Simulation summary

La4RuPt (space group C2/c)
functional: r2SCAN
bulk elastic modulus: 28 GPa

non-crystalline HfO2-Al2O3-ZrO2 (22 mol% Al2O3 and 15.9 mol% ZrO2, balance HfO2)
functional: r2SCAN with HSE06's shift
remark: a learned potential made the glass
calculated Tauc gap: 5.502 eV
refractive index at 633 nm: 1.992

wurtzite GaN (space group P63mc), Fe on Ga's site next to interstitial H
functional: HSE06
pair binding energy (energy released on pairing) for Fermi energy at the valence band edge: 0.22 eV
pair binding energy (energy released on pairing) for Fermi energy at mid-gap: 0.43 eV
pair binding energy (energy released on pairing) for Fermi energy at the conduction band edge: 0.85 eV
pair binding energy (energy released on pairing) for neutral pair from neutral constituents: 2.02 eV

CoPd₂ (space group I4/mmm, tetragonal)
functional: r2SCAN
E_form: -0.03 eV/atom

NiPtS2Cl2 (space group R-3m)
functional: r2SCAN+rVV10
remark: the magnetic order is undecided
maximum atomic magnetic moment μ_max: 1.59 μB
saturation magnetization: 0.19 T
E(lowest non-FM order) − E(FM): 0.0 meV per magnetic atom

RbZn₂BO₃Cl₂ (space group R32, rhombohedral), Hg-on-B substitution, 1 of 4 replaced
functional: WC
total spin magnetic moment of the cell: 1 μB
highest spin magnetic moment among all atomic sites: 0.286 μB

Ca₂Rh₂As (space group Fdd2, orthorhombic)
functional: r2SCAN
unscreened free-carrier plasma energy ħω_p: 2.05 eV
lowest bare plasma energy over all polarisations: 1.69 eV
lowest plasmon frequency: 10.86 eV
percentage of solar radiation absorbed by an opaque slab: 51 %
visible light transmission (VLT) through a 10 nm film: 34 %
spectral width of the hyperbolic regime: 0.00 eV

Yb₄Mg₃H₁₄ (space group P6̄2m, hexagonal), free carriers (electrons)
functional: r2SCAN with spin–orbit coupling
remark: The undoped crystal's own electrons and holes change the coefficient by 10 μV/K or more up to 10¹⁸ per cm³ at 300 K, up to 10²⁰ at 600 K and up to 10²⁰ at 900 K, and the second set's often at heavier doping and lower temperature too. Those values hang on the gap, and on giving electrons and holes the same relaxation time. r2SCAN usually makes a gap too narrow. HSE06 gives these bands a gap of 1.83 eV
300 K Seebeck coefficient when doped to 1e+18 carriers per cubic centimeter: -605 μV/K
300 K Seebeck coefficient when doped to 1e+19 carriers per cubic centimeter: -428 μV/K
300 K Seebeck coefficient when doped to 1e+20 carriers per cubic centimeter: -233 μV/K
300 K Seebeck coefficient when doped to 1e+21 carriers per cubic centimeter: -71 μV/K

MgCdSi₂P₄ (space group I4̄, tetragonal)
functional: r2SCAN shifted to the HSE06 gap
calculated excess of the optical onset over the energy gap: 0.55 eV
photon energy hν at the 10 per micron onset of direct absorption: 3.23 eV
optical absorption coefficient for vertical transitions at a wavelength of 589 nm: 0.00 per μm
theoretical maximum power conversion efficiency of a 0.5 μm thick solar cell from direct absorption: 8.3 %

C₂H₉ClFeN₃O₃S (space group P1̄, triclinic)
functional: r2SCAN+rVV10
hole effective mass at 10° from the b axis: 3.9 mₑ
mh at 15° to the (100) plane normal: 19 mₑ
mh at 3° to the (001) plane normal: 40 mₑ

Sr3Mg3Ga2 (space group Pnma)
functional: r2SCAN
mean net atomic charge of Sr from Bader analysis: 1.24 e
mean net atomic charge of Mg from Bader analysis: 0.59 e
mean net atomic charge of Ga from Bader analysis: -2.75 e

SrRhZnGa (space group R3m)
functional: r2SCAN
E_form: -0.52 eV/atom

PSF₃ (trifluorophosphine sulfide) (space group Pmn2₁, orthorhombic), at a pressure of 8 GPa
functional: r2SCAN+D4
calculated E_gap: 5.35 eV

Ba2Mg2CuP3 (space group P63/mmc)
functional: r2SCAN+rVV10
maximum M2 (longitudinal acoustic mode): 6.63 10⁻¹⁵ s³/kg
Brillouin figure (n⁷p²/ρv)_max: 503 10⁻⁹ m² s/kg
pressure coefficient of the mean refractive index: 4.80 10⁻³ per GPa
maximum stress-optic constant C: 12.92 per TPa

Ti₂Ni₂Cu₂InAl (space group P4̄m2, tetragonal)
functional: r2SCAN
DOS at EF: 0.48 per eV per atom

Rb₂Pu₃ZrO₁₂ (space group Cm, monoclinic)
functional: r2SCAN
calculated E_gap: 0.49 eV

FrAmCl₆ (space group R3̄m, rhombohedral)
functional: r2SCAN+rVV10
E above hull: 89 meV/atom
density ρ: 4.39 g/cm^3
spin-orbit-corrected formation energy per atom: -1.842 eV/atom

Cu₅Sn (space group F4̄3m, cubic)
functional: r2SCAN
density ρ: 9.04 g/cm^3
formation energy ΔEcp relative to the most competing phases: 89 meV/atom
E_coh per atom: 3.70 eV/atom
DOS(EF): 0.41 per eV per atom

CaScNi₂Ge₂ (space group P3̄m1, trigonal)
functional: r2SCAN
real part of the dielectric constant at a wavelength of 633 nm: 6.2
Im(ε) at 633 nm: 16

Ba₆RhPtAu (space group P3̄1c, trigonal)
functional: r2SCAN
gold 5d occupation number per atom: 9.9
gold 5d band centre (filled states only, Fermi level at zero): -4.55 eV

Cu₂MgSiSe₂S₂ (space group Fmm2, orthorhombic), absolute temperature 600 K
functional: r2SCAN
a-axis lattice thermal conductivity of a single 100 nm grain: 2.1 W/m·K
lattice thermal conductivity κL of an individual 100 nm crystallite along the b axis: 1.5 W/m·K
lattice thermal conductivity along the c axis within a single 100 nm grain: 1.3 W/m·K

TlGeVCl₆ (space group P312, trigonal)
functional: HSE06
calculated lowest direct bandgap: 1.90 eV
bandgap calculated with spin–orbit coupling (SOC): 1.85 eV

ordered Hf₀.₂Ti₀.₈Se₂ (space group P3̄m1, trigonal)
functional: r2SCAN+rVV10
bandgap calculated with spin–orbit coupling (SOC): 0.00 eV

Ba6Pd2AgAu (space group R3)
functional: r2SCAN
Ba 5d PDOS at EF (states/eV/Ba atom): 0.53
Pd 4d PDOS at EF (states/eV/Pd atom): 0.044
Ag 4d PDOS at EF (states/eV/Ag atom): 0.011
Au 5d PDOS at EF (states/eV/Au atom): 0.015

PbZnAlF7 (space group C2/c)
functional: r2SCAN
shear modulus: 26 GPa
Young's modulus E: 70 GPa

chalcopyrite magnesium germanium diphosphide, Ge on the P site, growth conditions most conducive to defect formation
functional: r2SCAN with HSE06 band edges
formation energy with the Fermi level at midgap: 1.53 eV

2H-CuScO2 (space group P63/mmc), Co on Sc's site, in the growth that favours it most
functional: r2SCAN with HSE06 band edges
defect formation energy of the 0 charge state for EF at the valence band edge: 0.82 eV
defect formation energy of the -1 charge state for EF at the valence band edge: 2.05 eV
defect formation energy of the -2 charge state for EF at the valence band edge: 5.49 eV

Li₂AgSn (space group F4̄3m, cubic)
functional: PBEsol with spin–orbit coupling
resistivity temperature coefficient α at 300 K: 0.37 % per K
ρ(77 K): 1.5 micro-ohm cm
lowest 8 nm nanowire resistivity among the three axes at 300 K: 23 micro-ohm cm
current-weighted carrier mean free path ℓ (300 K): 14 nm
τ_Drude (300 K): 13 fs
electron thermal conductivity ke at 300 K (WF law): 82 W/m·K

Y₂MgMnC (space group P4/mmm, tetragonal)
functional: r2SCAN
absorption cross section per particle volume (C_abs/V) for a small sphere immersed in water, 400 to 700 nm: 19 μm²/μm³
absorption cross section per particle volume (C_abs/V) for a small sphere immersed in water, 700 to 1350 nm: 8.9 μm²/μm³

CsNaWCl₆ (space group P312, trigonal)
functional: r2SCAN
lowest zone-center optical phonon frequency (negative if imaginary): 18.23 cm-1

CaBiCr2O6 (space group Pmn21)
functional: r2SCAN+U
Ca 3d PDOS at EF (states/eV/Ca atom): 0.010
Bi 6s PDOS at EF (states/eV/Bi atom): 0.011
Bi 6p PDOS at EF (states/eV/Bi atom): 0.028
Cr 3d PDOS at EF (states/eV/Cr atom): 0.40
O 2p PDOS at EF (states/eV/O atom): 0.11

Mg₄SiTe₆ (space group Cc, monoclinic)
functional: r2SCAN+rVV10
n-type DOS effective mass: 0.27 mₑ
300 K effective density of conduction-band states NC: 3.6e+18 per cm³
splitting between the lowest and second-lowest conduction bands: 0.87 eV
effective hole mass: 0.70 mₑ
mh* (DOS): 0.85 mₑ
effective density of states in the valence band at 300 K: 2e+19 per cm³